Computed values

Within WC, BiPbGeTaO6 (space group F-43m) is found to have a unit cell volume of 610.9 Å³, a number of atoms in the cell of 40 and a volume per atom of 15.27 Å³.